DFT results

crystal	symmetry	method	result
YWO4 (yttrium tungsten oxide)	I41/a, no. 88	PET-OMat-S (machine-learned potential)	unit cell volume 304.5 Å³; number of atoms in the cell 24; volume per atom 12.69 Å³
NbRu2Al intermetallic	P4/mmm, no. 123	DFT-PBEsol	unit cell volume (Z = 1) 57.50 Å³
ordered In0.5Ga0.5Se	R3m, no. 160	PBE+D3(BJ)	unit cell volume (hexagonal axes, 12 atoms) 321.7 Å³
ThFeCoAl intermetallic	Pmma, no. 51	DFT (r2SCAN)	unit-cell volume (8 atoms) 144.9 Å³